First-principles data

PET-OMat, quasi-harmonic to first order, at constant pressure (on a structure that the potential relaxed and DFT didn't) predicts that Ni2MnGeO6 [R3] has a Cp at 300 K (MLIP) of 190 J/(mol K).
PBE gives rock-salt LiCl (external pressure of 2.5 GPa) an isotropically averaged linear thermal expansion coefficient (TEC) at 300 K of 33.98 ×10⁻⁶ K⁻¹, a Grüneisen coefficient at a temperature of 300 K of 1.813, a molar heat capacity at constant pressure and 300 K of 48.12 J/(mol K) and a S_298.15 of 55.70 J/(mol K). Experimentally, LiCl (Fm-3m) at ambient pressure has a linear thermal expansion coefficient of 44 10⁻⁶/K and a heat capacity of 12 cal/(mol K) (298 K). Experimentally, LiCl (rock salt, Fm-3m) at ambient pressure has a Grüneisen parameter of 1.809 (295 K, from measured expansion, bulk modulus and Cp, ultrasonic pulse). Experimentally, LiCl (rock-salt, Fm-3m) at ambient pressure has a standard entropy of 58.2 J/(mol K) (298 K).
PBEsol gives rock-salt PbSe (external pressure of 4 GPa) an isotropically averaged linear thermal expansion coefficient (TEC) at 300 K of 11.48 ×10⁻⁶ K⁻¹, a Grüneisen coefficient at a temperature of 300 K of 1.614, a molar heat capacity at constant pressure and 300 K of 49.70 J/(mol K) and a S_298.15 of 94.50 J/(mol K). Experimentally, PbSe (Fm-3m) at ambient pressure has a linear thermal expansion coefficient of 19.5 10⁻⁶/K (298 K). Experimentally, PbSe (NaCl type, Fm-3m) at ambient pressure has a Grüneisen parameter of 1.65. Experimentally, PbSe (cubic, Fm-3m) at ambient pressure has a heat capacity of 50.2 J/(mol K) (298 K) and a standard entropy of 103 J/(mol K).
PBEsol predicts that rock-salt NaF [Fm-3m] has an isotropically averaged linear thermal expansion coefficient (TEC) at 300 K of 31.93 ×10⁻⁶ K⁻¹, a Grüneisen coefficient at a temperature of 300 K of 1.576, a molar heat capacity at constant pressure and 300 K of 47.22 J/(mol K) and a S_298.15 of 51.20 J/(mol K). Experimentally, it has a linear thermal expansion coefficient of 36 10⁻⁶/K (NaCl type), a Grüneisen parameter of 1.499 (rock salt, 295 K, from expansion, bulk modulus, heat capacity), a heat capacity of 46.8 J/(mol K) (298 K) and a standard entropy of 12.26 cal/(mol K) (villiaumite, 298.15 K).